First-principles data

When FrInSn (P4/nmm) is calculated with r2SCAN, the density of states at the Fermi energy including spin-orbit interaction is 0.23 per eV per atom.

When OS2Sm2 (P21/c) (calculated at 300 K) is calculated with r2SCAN, the frequency ω at which the normalized cumulative κ_L of 100 nm grains reaches 50% is 56 cm⁻¹ and the frequency ω at which the normalized cumulative κ_L of 100 nm grains reaches 90% is 159 cm⁻¹.